Simulation summary

Q: What does r2SCAN+U give for CaPu2F11 (Ibam)?
A: The density is 5.25 g/cm³.

Q: What does r²SCAN give for CaTaB$_4$ (P6/mmm)?
A: The density is 7.06 g/cm³, the energy above competing phases is -9 meV/atom, the cohesive energy is 6.40 eV/atom and the states at Fermi level is 0.30 per eV per atom.

Task: estimate the r2SCAN+rVV10 result for BiRh3S6 (P-31c).
Answer: density 5.68 g/cm³, energy above competing phases 85 meV/atom and cohesive energy 4.36 eV/atom

Task: estimate the r²SCAN result for Sr2In5Al3 (P-4m2).
Answer: density 5.23 g/cm³

Task: estimate the r2SCAN+rVV10 result for NaGaSb2 (P-421m).
Answer: density 4.33 g/cm³ and cohesive energy 2.70 eV/atom

Task: estimate the r2SCAN+rVV10 result for KTlO$_2$ (R$\bar{3}$m).
Answer: density 7.39 g/cm³, energy above competing phases -149 meV/atom and cohesive energy 3.49 eV/atom

Q: What does r2SCAN+rVV10 give for Ti$_2$CBi (P6$_3$/mmc)?
A: The density is 8.35 g/cm³, the energy above competing phases is 47 meV/atom, the cohesive energy is 5.65 eV/atom and the states at Fermi level is 0.73 per eV per atom.

Task: estimate the r²SCAN result for AgGaO2 (Pna21).
Answer: density 6.37 g/cm³, energy above competing phases 93 meV/atom and cohesive energy 4.15 eV/atom

Q: What does r²SCAN give for BaSr3Mg2As2P2 (Cm)?
A: The density is 3.794 g/cm³, the mean distance to the nearest neighbour is 2.818 Å, the lattice constant a is 16.47 Å, the lattice constant b is 4.395 Å, the lattice constant c is 7.989 Å and the β of the conventional cell is 90.82 °.

Q: What does r²SCAN give for amorphous Ta56Au35Ti9 (remark: a learned potential made the glass)?
A: The density is 15.957 g/cm³, the mean coordination is 12.23, the mean bond length is 2.940 Å and the formation energy is 0.020 eV/atom.

Q: What does r2SCAN+rVV10 give for glassy Si-Zr-La-O (cation ratio Si:Zr:La = 38:36:26) (remark: a learned potential made the glass)?
A: The density is 4.64 g/cm³.

Task: estimate the r²SCAN result for Mn$_4$RuGa$_5$ (P4/m).
Answer: density 7.81 g/cm³, energy above competing phases 46 meV/atom, cohesive energy 3.58 eV/atom and states at Fermi level 0.47 per eV per atom

Task: estimate the r2SCAN+rVV10 result for TmTh$_2$Pt$_2$AgSn$_3$ (Imm2).
Answer: density 10.84 g/cm³ and energy above competing phases 31 meV/atom

Task: estimate the a learned potential result for glassy Si$_{25.4}$Y$_{14.3}$O$_{36.2}$N$_{24.1}$.
Answer: density 3.731 g/cm³, number density 77.414 atoms/nm³ and mean coordination of the cations 4.907

Q: What does r2SCAN+rVV10 give for AgCuZnSnTe$_4$ (I$\bar{4}$)?
A: The density is 6.00 g/cm³, the energy above competing phases is 25 meV/atom, the cohesive energy is 3.02 eV/atom and the states at Fermi level is 0.03 per eV per atom.

Task: estimate the r2SCAN+rVV10 result for amorphous Si55Sr24Na21 oxide (remark: a learned potential made the glass).
Answer: density 3.02 g/cm³

Task: estimate the r²SCAN result for a random solid solution of Zn$_{0.125}$Cu$_{0.875}$WO$_4$ (P2/c) (remark: The cell didn't keep the structure that is given, since it was strained by 7%, so its values are those of a distorted form).
Answer: density 7.77 g/cm³

Q: What does r²SCAN give for SrSn$_2$As$_2$ (R$\bar{3}$m)?
A: The density is 5.62 g/cm³, the energy above competing phases is -20 meV/atom, the cohesive energy is 3.44 eV/atom and the states at Fermi level is 0.01 per eV per atom.

Q: What does r2SCAN+rVV10 give for C$_{32}$H$_{32}$CuN$_2$O$_{10}$ (P$\bar{1}$)?
A: The density is 1.57 g/cm³.

Q: What does HSE06 give for Ca₈F₄₈Pd₇Th (R3̄, No. 148)?
A: The density is 3.49 g/cm³ and the energy above competing phases is 12 meV/atom.

Q: What does HSE06 give for InGa$_2$Al$_2$Sb$_5$ (I$\bar{4}$m2)?
A: The density is 5.028 g/cm³, the mean distance to the nearest neighbour is 2.686 Å, the lattice constant a is 4.414 Å, the lattice constant c is 31.09 Å and the mean distance from the Sb site to its 4 nearest neighbours is 2.700 Å.

Q: What does r²SCAN give for amorphous tantalum-zirconium (53 at.% Ta and 47 at.% Zr) (remark: a learned potential made the glass; some cells are partly ordered)?
A: The density is 11.1 g/cm³.

Measurements on LaMnO3 (orthorhombic perovskite, Pnma) find a density of 6.57 g/cm³ (0.02% Mn4+, from lattice constants).
Q: What does r²SCAN give for lanthanum manganite (R$\bar{3}$) (remark: not the ground state)?
A: The density is 6.683 g/cm³, the mean distance to the nearest neighbour is 2.024 Å, the lattice constant a is 5.591 Å, the lattice constant c is 13.32 Å and the mean distance from the Mn site to its 6 nearest neighbours is 1.998 Å.

Q: What does r2SCAN+rVV10 give for Tl5Nb4Se8 (Pm)?
A: The density is 8.02 g/cm³, the cohesive energy is 4.34 eV/atom and the states at Fermi level is 0.196 per eV per atom.